Simulation summary

1. Fe3In in #221: HISS cell volume (Z = 1) 58.56 Å³
2. Ga2AsSb in #8: PET-OMAD-S (machine-learned potential) cell volume 407.5 Å³, number of formula units Z 4
3. SrYScTe4 in #62: HSE cell volume V 913.9 Å³, number of formula units Z 4
4. CuTi2As3 in #115: r²SCAN+SOC unit cell volume (Z = 1) 96.51 Å³